[r²SCAN] Ba4Fe3HfO12 (space group Im-3): stabilisation energy of spiral magnetic order with respect to the lowest-energy collinear order = 0.0 meV per magnetic atom, spin-spiral rotation angle per unit length = 0 ° per nm, spin-spiral turn angle between the closest neighbors that turn, measured from collinear alignment = 0.00 degrees, fraction of the spin-twist energy cost canceled by competing exchange interactions = 90 %